HSE06 gives TaPtAl intermetallic (F-43m, cubic) a unit cell volume (12 atoms) of 218.5 Å³.
HSE06 predicts that Cu$_{2}$Mg$_{2}$Sr$_{2}$BaP$_{4}$ (P-3, trigonal) has a unit cell volume of 748.1 Å³ and a number of atoms in the cell of 33.
GFN1-xTB (tight binding) predicts that BiTe (bismuth monotelluride) (F-43m, cubic) has a unit cell volume of 364.6 Å³ and a number of formula units Z of 4.
MACE-MPA-0 (machine-learned potential) gives BaMgPt2O6 (Amm2) a unit cell volume of 255.5 Å³, a number of atoms in the cell of 20 and a volume per atom of 12.78 Å³.
PBE+D3(BJ) predicts that AlB$_{7}$P$_{8}$ (P-6m2, hexagonal) has a unit cell volume of 256.9 Å³, a number of atoms in the cell of 16 and a volume per atom of 16.06 Å³.
r²SCAN+rVV10 gives beta-KBiP2Se6 a unit cell volume of 540.2 Å³ and a number of atoms in the cell of 20.
MS0 predicts that tantalum tungsten indium carbide (TaWInC) (P-6m2, hexagonal) has a unit cell volume (Z = 2) of 119.3 Å³.
PBEsol predicts that Au (Fm-3m) has a unit cell volume of 67.97 Å³, a number of atoms in the cell of 4 and a volume per atom of 16.99 Å³.
r2SCAN predicts that cobalt ruthenium arsenide (CoRu$_{3}$As$_{8}$) (P2/m, monoclinic) has a unit cell volume (12 atoms) of 197.8 Å³.
PBE predicts that BeSO$_{4}$ (beryllium sulphate) (C222$_{1}$, orthorhombic) has a unit cell volume (24 atoms) of 290.6 Å³.
r2SCAN predicts that B19 TiNi (Pmma) has a unit cell volume (Z = 2) of 53.44 Å³ and a volume per atom of 13.36 Å³.
r²SCAN+U+rVV10 predicts that GaFeO$_{2}$Cl$_{2}$ (P2$_{1}$, monoclinic) has a unit cell volume (Z = 2) of 238.9 Å³.
mBEEF predicts that AgAlTe$_{2}$ (silver aluminium telluride) (P-4m2, tetragonal) has a unit cell volume of 121.8 Å³, a number of atoms in the cell of 4 and a volume per atom of 30.44 Å³.
MACE-MPA-0 (machine-learned potential) gives niobium iron boride (NbFeB) (P-62m, hexagonal) a unit cell volume of 98.47 Å³ and a number of atoms in the cell of 9.
r2SCAN predicts that ruthenium osmium silicide (Ru$_{3}$OsSi$_{4}$) (R3, rhombohedral) has a unit cell volume (hexagonal axes) of 314.9 Å³ and a number of formula units Z of 3.
AM05 predicts that silver vanadium telluride (Ag$_{3}$VTe$_{4}$) (P-43m, cubic) has a unit cell volume (8 atoms) of 259.5 Å³.
r2SCAN gives palladium gold antimonide (PdAuSb$_{2}$) (P-3m1, trigonal) a unit cell volume of 88.80 Å³ and a number of atoms in the cell of 4.
r2SCAN predicts that strontium silver oxide (Sr$_{4}$Ag$_{2}$O) (I4/mmm, tetragonal) has a unit cell volume of 418.0 Å³ and a number of atoms in the cell of 14.
PW91 predicts that Mo2SiGe3 (Pm) has a unit cell volume of 190.3 Å³ and a number of atoms in the cell of 12.
r2SCAN gives Lu3O4Br (P4/mmm) a unit cell volume of 130.8 Å³ and a number of atoms in the cell of 8.
HSE06 gives GaAl$_{2}$InSb$_{3}$As (Pm, monoclinic) a unit cell volume (8 atoms) of 231.1 Å³.
mBEEF predicts that strontium tin antimonide (SrSn$_{2}$Sb$_{2}$) (C2/m, monoclinic) has a unit cell volume (Z = 2) of 324.5 Å³.
r²SCAN+U+rVV10 predicts that CsFe2OCl5 (P4/mmm) has a unit cell volume (9 atoms) of 209.2 Å³ and a volume per atom of 23.24 Å³.
LDA gives lonsdaleite (carbon) (P6$_{3}$/mmc, hexagonal) a unit cell volume (4 atoms) of 22.09 Å³.